DFT results

formula, symmetry, method, result
triclinic ZnFeP2O7, P1, r2SCAN, volume of the conventional unit cell 122.3 Å³; number of formula units Z 1
ScPt5As, P4/mmm, MACE-MPA-0 (machine-learned potential), volume of the conventional unit cell 115.5 Å³; number of formula units Z 1; volume per atom 16.50 Å³
rhombohedral B6P, R-3m, r2SCAN, volume of the conventional unit cell (hexagonal axes) 365.7 Å³; number of atoms in the cell 42
TaSTe, F-43m, PET-OMAD-S (machine-learned potential), volume of the conventional unit cell 1126 Å³; number of atoms in the cell 48; volume per atom 23.46 Å³
Ca2GdPt3As3, I41md, PBE+U, volume of the conventional unit cell 785.9 Å³; number of formula units Z 4; volume per atom 21.83 Å³
gamma-MoC, P-6m2, LDA, volume of the conventional unit cell 20.06 Å³; number of formula units Z 1
tetragonal Cs2MnGaO4(OH)4, I-4, r2SCAN+rVV10, volume of the conventional unit cell (32 atoms) 520.3 Å³
orthorhombic InGaAl2Sb4, Amm2, r2SCAN, volume of the conventional unit cell 491.6 Å³; number of atoms in the cell 16
wurtzite InAs, P63mc, LDA, volume of the conventional unit cell (4 atoms) 110.5 Å³
monoclinic Hf2TiZrN4, P2/m, HSE06, volume of the conventional unit cell (8 atoms) 89.25 Å³
Zr2O, Pnnm, PBEsol, volume of the conventional unit cell 92.64 Å³; number of atoms in the cell 6
monoclinic Al2Se3, Cc, r2SCAN, volume of the conventional unit cell 507.4 Å³; number of formula units Z 4